Simulation summary

Within r2SCAN+rVV10, TlZnInCl6 (P312) is found to have a principal EFG component V$_{zz}$ at the In site of 0.63 ×10²¹ V/m², an asymmetry parameter η of the In EFG tensor of 0.00, a magnitude of C$_Q$(In) of 11.8 MHz, a frequency of the uppermost In NQR line of 1.96 MHz, a principal EFG component V$_{zz}$ at the Cl site of -10.5 ×10²¹ V/m² and an asymmetry parameter η of the Cl EFG tensor of 0.63. Within r2SCAN, O$_{24}$P$_6$Sn$_4$Sr (R$\bar{3}$) is found to have a modulus of hydrostatic compression of 65.4 GPa. W2NiB2 (Immm) was studied in the Boltzmann equation for a metal (on r2SCAN's electron-phonon coupling, with PBEsol's spin-orbit correction), where its electronic mean free path ℓ at T = 300 K from r²SCAN, with any spin–orbit coupling correction included equals 8.1 nm, its phonon contribution to the electrical resistivity at 300 K at the r2SCAN level, with any spin-orbit coupling (SOC) correction included equals 40.01 micro-ohm cm, its electrical resistivity of a square nanowire 8 nm wide at 300 K (r2SCAN, with any SOC correction) equals 65.5 micro-ohm cm, its r2SCAN Drude scattering time τ of electrons at 300 K, including any SOC correction equals 21.6 fs, its resistivity anisotropy ρ$_{max}$/ρ$_{min}$ equals 1.44 and its ρ$_{ph}$(300 K) along the most conductive axis equals 35.04 micro-ohm cm. Au$_2$CoNi$_3$Sn$_8$ (Pm) was studied in PET-OMat-S (machine-learned potential), where its formation energy from the elements equals -0.20 eV/atom. ordered Rb₀.₈K₀.₂H (Immm) was studied in HSE06, where its calculated E$_g$ equals 3.97 eV. Within r2SCAN, Hf6Fe16Ga7 (I4/mmm) is found to have a density of 9.78 g/cm3, a decomposition energy ΔE$_d$ (compound minus competing phases) of 85 meV per atom, a cohesive energy per atom of 4.77 eV/atom and a D(E$_F$) of 0.75 per eV per atom. Mg3HgS4 (Pmn21) was studied in r2SCAN, where its √⟨u_a²⟩ of S at 298 K equals 0.111 angstrom, its S rms displacement from equilibrium along b, ⟨u_b²⟩^(1/2), at 298 K equals 0.113 angstrom and its rms displacement of S along c at 298 K equals 0.116 angstrom. Within BLYP, HfTi2N (Cmmm) is found to have a cell volume per atom of 15.4 A^3/atom.